hexagonal K2PtS2 (P-62m) | r2SCAN+rVV10 | total magnetic moment: 0.00 μB/formula unit
triclinic FeTiO3 (P-1) | r2SCAN+U | total magnetic moment: 0.00 μB/formula unit
hexagonal BaLuO(BO3) (P-6) | r2SCAN | total magnetic moment: 0.00 μB/formula unit
cubic KSrGaH6 (F-43m) | r2SCAN+rVV10 | total magnetic moment: 0.00 μB/formula unit
monoclinic V2Mo2S4Te3Se (Pm) | HSE06+D3(BJ) (remark: another spin order may be lower) | total magnetic moment: 2.10 μB/formula unit
Rb2CoO3 (Cmce) | WC (remark: not the ground state) | total magnetic moment: 1.49 μB/formula unit
rhombohedral Hf2TiSn2C2 (R-3m) | r2SCAN | total magnetic moment: 0.00 μB/formula unit
orthorhombic KMn2Br7 (Cmmm) | PBEsol (remark: not the ground state) | total magnetic moment: 8.0 μB/formula unit